DFT results

CuMg7O8 (space group P4/mmm, no. 123) was studied in HISS, where its unit cell volume (16 atoms) equals 147.2 Å³.

CaRu (space group P4/mmm) was studied in r2SCAN+rVV10, where its cell volume V (Z = 1) equals 39.16 Å³ and its volume per atom equals 19.58 Å³.

Within r2SCAN+rVV10, Sc3Se3S (space group Cm) is found to have a unit-cell volume (28 atoms) of 607.9 Å³.

cubic antiperovskite SnSr3O was studied in MS-PBEl, where its cell volume (Z = 1) equals 140.7 Å³ and its volume per atom equals 28.15 Å³.

CaSmNiFeO6 (space group Pc) was studied in r2SCAN+U, where its unit-cell volume (20 atoms) equals 217.2 Å³.

Within r²SCAN, CrMoSi (space group Pnma, no. 62) is found to have a cell volume (12 atoms) of 163.8 Å³.

Within rVV10, chalcostibite CuSbS2 (space group Pnma, no. 62) is found to have a unit cell volume of 349.8 Å³, a number of atoms in the cell of 16 and a volume per atom of 21.86 Å³.

Within PBEsol, CaAgSb (space group Pnma) is found to have a cell volume V (Z = 4) of 287.4 Å³.

Within GFN1-xTB (tight binding), Al3In4P7 (space group R3m, no. 160) is found to have a volume of the conventional unit cell (hexagonal axes) of 1016 Å³, a number of atoms in the cell of 42 and a volume per atom of 24.19 Å³.

Within r²SCAN, GeSi3 (space group P2/m) is found to have a conventional cell volume (8 atoms) of 165.5 Å³.

Pb3In3Ir4 (space group P2/m, no. 10) was studied in LDA, where its cell volume V equals 202.7 Å³ and its number of atoms in the cell equals 10.

Ge9Si (space group R3m, no. 160) was studied in PET-MAD-S 1.6 (machine-learned potential), where its unit cell volume (hexagonal axes) equals 679.0 Å³ and its number of formula units Z equals 3.

CdSe (space group R3m) was studied in r²SCAN, where its cell volume (hexagonal axes) equals 865.8 Å³ and its number of atoms in the cell equals 30.

Within SevenNet-l3i5 (machine-learned potential), NpCl3 (space group P63/m) is found to have a unit cell volume (Z = 2) of 205.6 Å³.

Within GFN1-xTB (tight binding), Ag5Cl3Br2 (space group Immm, no. 71) is found to have a unit cell volume of 461.8 Å³, a number of formula units Z of 2 and a volume per atom of 23.09 Å³.

Bi3ScAs4O16 (space group P2, no. 3) was studied in HSE06, where its volume of the conventional unit cell (Z = 1) equals 300.2 Å³.